Simulation summary

Q: What does r²SCAN give for SrAl2(P2O7)2 [P-1, #2]?
A: The vibrational contribution to the free energy at 50 K is 100 meV per atom, the vibrational contribution to the free energy at 100 K is 99 meV per atom, the vibrational contribution to the free energy at 200 K is 93 meV per atom, the vibrational contribution to the free energy at 298 K is 81 meV per atom, the vibrational contribution to the free energy at 600 K is 16 meV per atom and the vibrational contribution to the free energy at 1000 K is -121 meV per atom.

Q: What does r²SCAN give for Zn2O(SO4) [C2/m, #12]?
A: The b-axis electron effective mass is 0.39 m_0, the effective electron mass at 10° to the a* axis is 0.43 m_0 and the me* (10° from [001]) is 0.51 m_0.

Q: What does r2SCAN+rVV10 with HSE06 band edges give for a Sn_S center in berndtite (tin(IV) sulfide) [P-3m1, #164] (in the growth that favours it most) (remark: further charges may be stable)?
A: The ΔEf(q = -2) with the Fermi energy at the VBM is 6.56 eV.

Q: What does r2SCAN+rVV10 give for CsIn4Br5 [I4/mmm, #139]?
A: The distance to the convex hull is 95 meV per atom, the cohesive energy is 2.80 eV atom⁻¹ and the calculated density is 4.36 g cm⁻³.

Task: estimate the r²SCAN result for Sc2In3 [Fdd2, #43].
Answer: second-order elastic constant C11 132 GPa, second-order elastic constant C12 34.5 GPa, second-order elastic constant C13 46.7 GPa, second-order elastic constant C22 133 GPa, second-order elastic constant C23 45.2 GPa and second-order elastic constant C33 114 GPa

Q: What does r2SCAN+rVV10 give for ordered InTe0.75Se0.25 [Pmn2_1, #31]?
A: The formation energy is -0.34 eV atom⁻¹.

Task: estimate the SevenNet-l3i5 (machine-learned potential) result for CrMnRh4Al2 [P4/mmm, #123] (remark: without LO-TO splitting).
Answer: highest optical phonon frequency at Γ 337 cm-1

Task: estimate the HSE result for Sr2MgTeO6 [C2/m, #12].
Answer: calculated E_gap 4.58 eV